First-principles data

ScAg8Zn2 in C2/m
functional: r²SCAN
single-crystal elastic constant C46: 1.3 GPa

La2Ru in Pnma
functional: r²SCAN
single-crystal elastic constant C44: 22.5 GPa
single-crystal elastic constant C55: 15.7 GPa
single-crystal elastic constant C66: 24.4 GPa